First-principles data

Calculations on Cd2STe [R3m] with Stillinger-Weber (force field) yield a unit cell volume (hexagonal axes) of 349.6 Å³, a number of formula units Z of 3 and a volume per atom of 29.13 Å³.

Calculations on SrV2O6 [Cmc21, no. 36] with r²SCAN yield a unit cell volume of 552.2 Å³, a number of atoms in the cell of 36 and a volume per atom of 15.34 Å³.

Calculations on VW3Ge2Si6 [Cm, no. 8] with PBEsol yield a unit cell volume of 325.9 Å³ and a number of formula units Z of 2.

With PBE+D3(BJ), we obtain for zinc-blende GaAs a unit cell volume (8 atoms) of 184.8 Å³.

Calculations on Mo6Tc3Tl [P4/nmm, no. 129] with r2SCAN+rVV10 yield a unit cell volume of 323.4 Å³, a number of atoms in the cell of 20 and a volume per atom of 16.17 Å³.

With r²SCAN, we obtain for ZrTaNi2Ge4 [P4mm, no. 99] a unit cell volume of 123.2 Å³ and a number of atoms in the cell of 8.

Calculations on CuAlSe2 [P3m1, no. 156] with HSEsol yield a unit cell volume (4 atoms) of 85.96 Å³.

With MACE-MPA-0 (machine-learned potential), we obtain for AlBSb2 [P-4m2, no. 115] a unit cell volume of 95.05 Å³, a number of formula units Z of 1 and a volume per atom of 23.76 Å³.

With LDA, we obtain for TiNb2CN2 [P3m1] a unit cell volume of 61.77 Å³ and a number of formula units Z of 1.

Calculations on InGa2YSc2N6 [Amm2, no. 38] with r²SCAN yield a unit cell volume (24 atoms) of 325.4 Å³.

With LDA, we obtain for PbCdSe2 [R3m] a unit cell volume (hexagonal axes) of 380.5 Å³ and a number of atoms in the cell of 12.

Calculations on Zr6N [P-31m, no. 162] with r²SCAN yield a unit cell volume (7 atoms) of 145.0 Å³.

With optB86b-vdW, we obtain for B20 PtAl [P213, no. 198] a unit cell volume of 117.3 Å³, a number of formula units Z of 4 and a volume per atom of 14.66 Å³.

With PBE, we obtain for PbHgS2 [R-3m, no. 166] a unit cell volume (hexagonal axes) of 290.1 Å³ and a number of formula units Z of 3.

With HSE06, we obtain for Zn3Cd2S4Se [P1, no. 1] a unit cell volume of 226.3 Å³ and a number of formula units Z of 1.

Calculations on Fe2Mn5CoAl4 [I4mm, no. 107] with r²SCAN yield a unit cell volume of 316.1 Å³ and a number of atoms in the cell of 24.